Compound & Space group & Theory & Cell volume (Z = 1) [Å³] \\
\hline
VTiS4 & P2/m, monoclinic & r2SCAN+D3(BJ) & 108.9 \\